Simulation summary

formula	space group	functional	result
orthorhombic AuLaOS	Cmme	r2SCAN meta-GGA	elastic constant C11 147 GPa; elastic constant C12 45.1 GPa; elastic constant C13 77.0 GPa; elastic constant C22 151 GPa; elastic constant C23 47.1 GPa; elastic constant C33 113 GPa
Ta3S5	P1	r2SCAN meta-GGA	elastic constant C24 16.8 GPa; elastic constant C25 -1.0 GPa; elastic constant C26 -3.1 GPa; elastic constant C34 26.2 GPa; elastic constant C35 4.2 GPa; elastic constant C36 -2.8 GPa
rhombohedral IrRhMg2O6	R3	r2SCAN meta-GGA	elastic constant C15 -3.6 GPa
normal spinel In2MgO4	-	r2SCAN meta-GGA	elastic constant C11 214 GPa; elastic constant C12 115 GPa; elastic constant C44 78.1 GPa
monoclinic SnAg5	C2/m	r2SCAN meta-GGA	elastic constant C44 19.9 GPa; elastic constant C55 22.2 GPa; elastic constant C66 26.7 GPa; elastic constant C15 13.6 GPa; elastic constant C25 -12.0 GPa; elastic constant C35 0.4 GPa
tetragonal Be2Y2GeO7	P-42_1m	r2SCAN meta-GGA	elastic constant C11 292 GPa; elastic constant C12 126 GPa; elastic constant C13 91.1 GPa; elastic constant C33 289 GPa; elastic constant C44 76.5 GPa; elastic constant C66 105 GPa
Ti2Ru	Cmcm	r2SCAN meta-GGA	elastic constant C11 337 GPa; elastic constant C12 109 GPa; elastic constant C13 89.1 GPa; elastic constant C22 301 GPa; elastic constant C23 127 GPa; elastic constant C33 295 GPa
triclinic CsHPO3F	P-1	r2SCAN meta-GGA	elastic constant C44 5.2 GPa; elastic constant C55 10.4 GPa; elastic constant C66 5.6 GPa; elastic constant C14 -1.8 GPa; elastic constant C15 -1.2 GPa; elastic constant C16 0.9 GPa
tetragonal AuCuNbTi	P4mm	r2SCAN meta-GGA	elastic constant C11 201 GPa; elastic constant C12 173 GPa; elastic constant C13 138 GPa; elastic constant C33 248 GPa; elastic constant C44 85.4 GPa; elastic constant C66 90.7 GPa
SrRh4As3	P4/mmm	r2SCAN meta-GGA	elastic constant C11 218 GPa; elastic constant C12 106 GPa; elastic constant C13 72.8 GPa; elastic constant C33 110 GPa; elastic constant C44 36.8 GPa; elastic constant C66 96.8 GPa
La5RuTe4	I4/m	r2SCAN+rVV10	elastic constant C11 111 GPa; elastic constant C12 34.5 GPa; elastic constant C13 16.6 GPa; elastic constant C33 119 GPa; elastic constant C44 18.1 GPa; elastic constant C66 30.2 GPa
monoclinic MoSrO4	P2_1/c	r2SCAN meta-GGA	elastic constant C46 -6.9 GPa
CuAu4Al3	I4/mmm	r2SCAN meta-GGA	elastic constant C11 195 GPa; elastic constant C12 96.1 GPa; elastic constant C13 142 GPa; elastic constant C33 165 GPa; elastic constant C44 57.9 GPa; elastic constant C66 4.9 GPa
hexagonal AgPd2Mg3Y3	P-62m	r2SCAN meta-GGA	elastic constant C11 93.7 GPa; elastic constant C12 54.2 GPa; elastic constant C13 63.9 GPa; elastic constant C33 87.7 GPa; elastic constant C44 27.1 GPa
orthorhombic Al3Rh2CoZr2Hf	Amm2	r2SCAN meta-GGA	elastic constant C44 63.0 GPa; elastic constant C55 83.4 GPa; elastic constant C66 87.2 GPa
cubic TiPd3Se4	P-43m	r2SCAN+rVV10	elastic constant C11 55.3 GPa; elastic constant C12 22.2 GPa; elastic constant C44 4.5 GPa
cubic Al2Ni21B6	Fm-3m	r2SCAN meta-GGA	elastic constant C11 363 GPa; elastic constant C12 181 GPa; elastic constant C44 104 GPa
Na2Pb3Br8	C2/m	r2SCAN+rVV10	elastic constant C44 5.8 GPa; elastic constant C55 9.2 GPa; elastic constant C66 4.5 GPa; elastic constant C15 2.6 GPa; elastic constant C25 -0.7 GPa; elastic constant C35 5.1 GPa
triclinic C26H24N2O4	P-1	r2SCAN+rVV10	elastic constant C44 11.8 GPa; elastic constant C55 6.6 GPa; elastic constant C66 13.6 GPa; elastic constant C14 2.4 GPa; elastic constant C15 -2.0 GPa; elastic constant C16 -1.2 GPa
NaH3Se2O6	P21/c	r2SCAN meta-GGA	elastic constant C46 0.4 GPa
monoclinic Mg2VO7P	Cm	r2SCAN meta-GGA	elastic constant C46 2.0 GPa
monoclinic Rh2ZrSi2	P2_1/m	r2SCAN meta-GGA	elastic constant C44 93.1 GPa; elastic constant C55 74.6 GPa; elastic constant C66 57.3 GPa; elastic constant C15 24.5 GPa; elastic constant C25 -14.8 GPa; elastic constant C35 3.9 GPa
La3Ir2Si4	C2/m	r2SCAN meta-GGA	elastic constant C11 149 GPa; elastic constant C12 80.1 GPa; elastic constant C13 71.1 GPa; elastic constant C22 166 GPa; elastic constant C23 88.9 GPa; elastic constant C33 152 GPa
BiSbTe	Pnma	r2SCAN+rVV10	elastic constant C44 17.9 GPa; elastic constant C55 16.4 GPa; elastic constant C66 30.8 GPa
orthorhombic AgFeSe2O6	Pna2_1	r2SCAN+U	elastic constant C44 26.8 GPa; elastic constant C55 38.9 GPa; elastic constant C66 16.2 GPa
tetragonal Rh4Cr3V	I4/mmm	r2SCAN meta-GGA	elastic constant C11 260 GPa; elastic constant C12 140 GPa; elastic constant C13 162 GPa; elastic constant C33 288 GPa; elastic constant C44 136 GPa; elastic constant C66 138 GPa
monoclinic Al4CoB2O10	P2_1/c	r2SCAN+U	elastic constant C11 420 GPa; elastic constant C12 128 GPa; elastic constant C13 137 GPa; elastic constant C22 475 GPa; elastic constant C23 120 GPa; elastic constant C33 428 GPa
triclinic MoSr2O5	P1	r2SCAN meta-GGA	elastic constant C11 108 GPa; elastic constant C12 39.8 GPa; elastic constant C13 38.7 GPa; elastic constant C22 68.5 GPa; elastic constant C23 46.9 GPa; elastic constant C33 104 GPa
hexagonal Pb3NiDy5	P6_3/mcm	r2SCAN meta-GGA	elastic constant C11 129 GPa; elastic constant C12 48.9 GPa; elastic constant C13 38.0 GPa; elastic constant C33 86.7 GPa; elastic constant C44 34.9 GPa
triclinic GaHgCl4	P-1	r2SCAN+rVV10	elastic constant C44 6.9 GPa; elastic constant C55 7.5 GPa; elastic constant C66 8.2 GPa; elastic constant C14 -0.7 GPa; elastic constant C15 1.3 GPa; elastic constant C16 0.9 GPa
tetragonal PdNi2	I4/mmm	r2SCAN meta-GGA	elastic constant C11 305 GPa; elastic constant C12 127 GPa; elastic constant C13 177 GPa; elastic constant C33 243 GPa; elastic constant C44 126 GPa; elastic constant C66 73.2 GPa
orthorhombic Zn11Sc3	Immm	r2SCAN meta-GGA	elastic constant C44 51.5 GPa; elastic constant C55 47.0 GPa; elastic constant C66 63.6 GPa